Calculated properties

| Crystal | Space group | Theory | Conventional cell volume (hexagonal axes) [Å³] | Number of formula units Z |
|---|---|---|---|---|
| rhombohedral Cd2 S3 Se1 Zn2 | R3m | PBEsol | 544.5 | 3 |